SOGGA gives Yb3Pd4 (R-3) a DOS within ~0.4 eV of E$_{F}$ of 0.368 states/eV per atom. DFT (PBEsol) gives a neutral vacant Pd site (Va$_{Pd}$) (site 3 of 5) in Pd$_{10}$CaBa (Pmmm) (24 atoms per supercell) a DOS within ~0.4 eV of E$_{F}$ of 0.872 states/eV per atom. DFT (PBEsol) gives Rb2MnFeC6N6 (Fm-3m) (+1% uniaxial strain along [111], other dimensions held) a DOS within ~0.4 eV of E$_{F}$ of 0.265 states/eV per atom, a spin polarization near the Fermi level of -91.63 %, a maximum local spin moment of 0.807 μ_B, a strain energy of 0.471 meV per atom and a longitudinal stress in uniaxial tension (+) or compression (−) of 0.942 GPa. DFT (PBEsol) predicts that Zn substituting for Al (site 2 of 4) in BaCa3Al8 (Cm) (1 in 24) has a DOS within ~0.4 eV of E$_{F}$ of 0.519 states/eV per atom. vdW-DF-cx predicts that AlMnV$_{4}$ (P4/mmm) has a DOS within ~0.4 eV of E$_{F}$ of 1.137 states/eV per atom. DFT-LDA gives As substituting for Co (As$_{Co}$) in Co$_{2}$MnGe (Fm$\bar{3}$m) (x_As = 6.25%) a DOS within ~0.4 eV of E$_{F}$ of 0.606 states/eV per atom, a spin polarization near the Fermi level of 5.03 %, a total spin magnetic moment of the cell of 40.2 μ_B and a maximum local spin moment of 2.994 μ_B. HISS gives neutral Te on the Sn site (Te$_{Sn}$) (site 1 of 2) in HgSn$_{2}$PbTe$_{4}$ (P2/m) (32 atoms per supercell) a DOS within ~0.4 eV of E$_{F}$ of 0.234 states/eV per atom. r2SCAN+D3(BJ) gives neutral interstitial B (B$_{i}$) in Pd$_{3}$ZrSc$_{2}$ (P4/mmm) (24 atoms per supercell) a DOS within ~0.4 eV of E$_{F}$ of 0.647 states/eV per atom. DFT (PBEsol) predicts that Pt$_{6}$CoCr (P4mm) ((001) plane strained biaxially by +2%, remaining dimensions unchanged) has a DOS within ~0.4 eV of E$_{F}$ of 1.353 states/eV per atom, a maximum local spin moment of 2.751 μ_B, a strain energy of 19.53 meV per atom and an average in-plane normal stress (+ tensile, − compressive) of 10.27 GPa. WC gives Y8Si5C (I-4) a DOS within ~0.4 eV of E$_{F}$ of 0.423 states/eV per atom. r2SCAN meta-GGA predicts that CoLa (P6$_{3}$/mmc) has a DOS within ~0.4 eV of E$_{F}$ of 0.603 states/eV per atom, a spin polarization near the Fermi level of 11.80 % and a maximum local spin moment of 1.088 μ_B. AM05 gives Pt substituting for Al (Pt$_{Al}$) (next to 6 Al and 8 Ru) in Al$_{3}$Ru$_{2}$ (I4/mmm) (on 1 of 15 sublattice sites) a DOS within ~0.4 eV of E$_{F}$ of 0.287 states/eV per atom. HSE06 hybrid DFT gives Mg substituting for Bi in Au6GeBi2 (P-3) (1 in 6) a DOS within ~0.4 eV of E$_{F}$ of 0.283 states/eV per atom. MS-PBEl predicts that Zr5C3Sn2 (P-1) has a DOS within ~0.4 eV of E$_{F}$ of 0.293 states/eV per atom. rev-vdW-DF2 gives AgCu19 (P-1) a DOS within ~0.4 eV of E$_{F}$ of 0.293 states/eV per atom. HSE06 hybrid DFT predicts that Zr4HfAlN6 (C2/m) (+0.5% biaxial strain in the (001) plane) has a DOS within ~0.4 eV of E$_{F}$ of 0.207 states/eV per atom, a strain energy of 0.804 meV per atom and an average in-plane normal stress (+ tensile, − compressive) of 1.978 GPa. r2SCAN meta-GGA gives ZnPt$_{2}$LaSi (P4/nmm) a DOS within ~0.4 eV of E$_{F}$ of 0.646 states/eV per atom. WC predicts that Ta$_{3}$Hf$_{4}$C$_{7}$ (C2/m) has a DOS within ~0.4 eV of E$_{F}$ of 0.249 states/eV per atom. MS-B86bl gives Pb substituting for Bi (Pb$_{Bi}$) in BiAuPdPt (F$\bar{4}$3m) (on 1 of 8 sublattice sites) (remark: doubtful) a DOS within ~0.4 eV of E$_{F}$ of 0.418 states/eV per atom. rMS-RPBEl gives Rh4Cu (I4/m) a DOS within ~0.4 eV of E$_{F}$ of 1.226 states/eV per atom. DFT (PBEsol) predicts that Al$_{2}$CrZr$_{3}$C$_{2}$ (P$\bar{3}$m1) (in the Zr$_{3}$NbAl$_{2}$C$_{2}$ lattice) has a DOS within ~0.4 eV of E$_{F}$ of 0.579 states/eV per atom, a spin polarization near the Fermi level of 4.20 % and a maximum local spin moment of 0.197 μ_B. r2SCAN meta-GGA predicts that In$_{2}$Pd$_{5}$ (Cccm) has a DOS within ~0.4 eV of E$_{F}$ of 0.336 states/eV per atom. N12 gives a neutral N vacancy (next to 6 Ti) in HfTiInN (P-3m1) (32-atom cell) a DOS within ~0.4 eV of E$_{F}$ of 0.561 states/eV per atom. HSE06 hybrid DFT gives a neutral vacant C site (Va$_{C}$) in AlTi$_{2}$C (R$\bar{3}$m) (28 atoms per supercell) a DOS within ~0.4 eV of E$_{F}$ of 0.378 states/eV per atom.